First-principles data

Within G₀W₀@r2SCAN, MgAl2SiN4 (I-42m) is found to have a computed spin-orbit-corrected G0W0 minimum direct gap of 5.52 eV and a computed direct QP gap minus fundamental QP gap (G_0W_0, SOC included) of 0.23 eV.
Within G₀W₀@r2SCAN (with r2SCAN's spin-orbit coupling added), BaZn2O3 (Immm) is found to have a computed spin-orbit-corrected G0W0 minimum direct gap of 4.14 eV and a computed direct QP gap minus fundamental QP gap (G_0W_0, SOC included) of 0.57 eV.